First-principles data

When NaAlOSe [Pmc21, no. 26] is calculated with DFT-r2SCAN, the energy above hull (E_hull) is 102 meV atom⁻¹, the cohesive energy (E_coh) is 4.54 eV per atom and the D_calc is 3.09 g/cc.

When Y2Cl3 [C2/m, no. 12] is calculated with r2SCAN+SOC (remark: The undoped crystal's own electrons and holes change the coefficient by 10 μV/K or more up to 10¹⁸ per cm³ at 600 K and up to 10²⁰ at 900 K, and the second set's often at heavier doping and lower temperature too. Those values, of which some even have their sign reversed, hang on the gap, and on giving electrons and holes the same relaxation time. r2SCAN usually makes a gap too narrow. HSE06 gives these bands a gap of 1.22 eV), the thermopower S (undoped, T = 600 K) is -401 μV/K and the thermopower S (undoped, T = 900 K) is -332 μV/K.

We ran DFT-r2SCAN on Mn [I-43m, no. 217] and found that its net spin moment is 0.37 μB per atom.

We ran DFT-r2SCAN on Na3Mg2F7 [I4/mmm, no. 139] and found that its minimum Mg–F interatomic distance is 1.93 Å and its minimum Na–F interatomic distance is 2.18 Å.